When C15H19ClN2Pd (space group P-1, #2) is calculated with r²SCAN+rVV10, the closest N–H contact distance is 1.02 Å, the closest H–C contact distance is 1.08 Å, the closest N–C contact distance is 1.34 Å, the nearest-neighbour C–C distance is 1.38 Å, the closest Pd–C contact distance is 2.01 Å and the closest Pd–Cl contact distance is 2.33 Å.
We ran DFT-r2SCAN on In2MgZr (space group I4/mmm, #139) and found that its nearest-neighbour In–In distance is 3.02 Å, its nearest-neighbour Mg–Mg distance is 3.02 Å and its closest Zr–In contact distance is 3.03 Å.